DFT results

Compound & Functional & Remark & Result \\
\hline
amorphous Ge28Te60Se12 & r2SCAN+rVV10 & a learned potential made the glass & average Z*(Ge) 2.15 e; average Z*(Se) -1.94 e; average Z*(Te) -0.59 e \\
amorphous Ti37Hf32Al31 oxide & r2SCAN+rVV10 & a learned potential made the glass & average Z*(Al) 3.10 e; average Z*(Hf) 5.04 e; average Z*(O) -2.34 e; average Z*(Ti) 4.77 e \\